Calculated properties

## ZrV5P3 [P21/m]
r2SCAN results
d(log moment)/d(log volume): 12.5
B: 175 GPa

## CrFeRuGe [No. 216]
r2SCAN results
mean Bader charge on chromium atoms: 0.85 e
mean Bader charge on iron atoms: -0.08 e
mean Bader charge on ruthenium atoms: -0.80 e
mean Bader charge on germanium atoms: 0.03 e

## Ti₂Mo₂S₅Te₃ [No. 156]
HSE12s results
DOS near EF (about ±0.4 eV): 0.217 states/eV per atom

## Zn₄BeS₅ [No. 119], Sᵢ
r²SCAN with HSE06 band edges results
(+/2+) double donor level above the valence band: 0.42 eV
(+/2+) double donor level below the conduction band: 3.33 eV
(0/+) donor level above the valence band: 1.12 eV
(0/+) donor level below the conduction band: 2.64 eV
(-/0) acceptor level above the valence band: 3.12 eV
(-/0) acceptor level below the conduction band: 0.63 eV